Computed values

Q: What does r2SCAN + SOC give for Nb2Co2Zn (space group P4/mbm)?
A: The orbital moment per Nb atom (M ∥ c) is 0.003 μB, the orbital contribution to the Nb magnetic moment with spins oriented along the a axis is 0.000 μB and the orbital contribution to the Co magnetic moment with spins oriented along the a axis is 0.034 μB.